First-principles data

## VPbO2 (R-3m), +2% uniaxial strain along [11-20], other dimensions held
SevenNet-l3i5 (machine-learned potential) results
ΔE vs. the undeformed cell: 2.422 meV atom⁻¹
uniaxial normal stress (compression negative): 2.510 GPa

## GaAl5P5As (P3m1), -3.6% biaxial strain in the (0001) plane, other dimensions held
PET-OMAD-S (machine-learned potential) results
ΔE vs. the undeformed cell: 35.41 meV atom⁻¹
average in-plane normal stress (+ tensile, − compressive): -8.166 GPa

## Si5C (P-6m2), -1% uniaxial strain along [1-100]
PET-OMAD-S (machine-learned potential) results
ΔE vs. the undeformed cell: 0.686 meV atom⁻¹
uniaxial normal stress (compression negative): -1.390 GPa

## BaYF5 (P4/mmm), -2.25% biaxial strain in the (001) plane, other dimensions held
BLYP results
ΔE vs. the undeformed cell: 11.01 meV atom⁻¹
average in-plane normal stress (+ tensile, − compressive): -5.472 GPa